First-principles data

1. ZrTi3Si2Ge2 (space group Pmm2): WC volume of the unit cell (8 atoms) 128.0 Å³
2. rhombohedral FeLaO3: r2SCAN volume of the unit cell (hexagonal axes, 30 atoms) 366.5 Å³
3. wolframite-type TaScO4: r2SCAN+D3(BJ)-ATM volume of the unit cell 138.9 Å³, number of atoms in the cell 12
4. Cu3AsSe4 (space group P-43m): PBEsol volume of the unit cell (Z = 1) 169.3 Å³
5. KS3Cl (space group R3m): PBE+D3(BJ) volume of the unit cell (hexagonal axes) 421.4 Å³, number of atoms in the cell 15
6. SnSr2SiGe (space group Pm): PBEsol volume of the unit cell 133.4 Å³, number of formula units Z 1
7. Ti3O7H2 (space group C2/m): rev-vdW-DF2 volume of the unit cell 559.2 Å³, number of atoms in the cell 48, volume per atom 11.65 Å³
8. Fe5Co2 (space group R-3m): r2SCAN volume of the unit cell (hexagonal axes) 241.5 Å³, number of atoms in the cell 21
9. NbN (space group P63mc): PET-MAD-S 1.6 (machine-learned potential) volume of the unit cell (4 atoms) 52.32 Å³
10. Ba3Zr2S7 (space group P42/mnm): HSE06 volume of the unit cell 1282 Å³, number of atoms in the cell 48
11. AgLa2Mg3 (space group Pmm2): r2SCAN volume of the unit cell 162.4 Å³, number of atoms in the cell 6
12. Pt3NbS6Se2 (space group P2/m): optB88-vdW volume of the unit cell 242.1 Å³, number of formula units Z 1